{"formula": "hexagonal CrSi2", "xc": "PET-OMat-S+D3(BJ) (machine-learned potential)", "conventional cell volume (9 atoms) [Å³]": 103.1}
{"formula": "InGa3Se2S2", "sg": "P3m1", "xc": "PET-OMAD-S+D3(BJ) (machine-learned potential)", "volume of the conventional unit cell [Å³]": 181.4, "number of formula units Z": 1}